Computed values

r2SCAN+U run on triclinic Bi5V3O15 (P1) finished: theoretical minimum direct band gap = 2.79 eV
r2SCAN+rVV10 run on HgGa4Sb4Te (R3m) finished: theoretical minimum direct band gap = 0.21 eV
HSE06 hybrid DFT run on monoclinic Mg2MnNb2O8 (C2/c) finished: theoretical minimum direct band gap = 3.85 eV
r2SCAN+rVV10 run on orthorhombic (HPOCl3)(AsF6) (Pnma) finished: theoretical minimum direct band gap = 5.79 eV